compound & space group & method & result \\
\hline
Ni₂RuPt & I4̄m2 & r2SCAN meta-GGA & energy above hull 116 meV/atom; cohesive energy 5.28 eV/atom; states at Fermi level 1.14 per eV per atom; unenhanced Sommerfeld coefficient 10.72 mJ/(mol K²); density 13.72 g/cm³; formation energy with spin-orbit coupling 0.034 eV/atom \\
LaYGe2 & Pmc21 & r2SCAN meta-GGA & energy above hull 51 meV/atom; cohesive energy 4.87 eV/atom; states at Fermi level 0.54 per eV per atom; unenhanced Sommerfeld coefficient 5.04 mJ/(mol K²); density 6.20 g/cm³ \\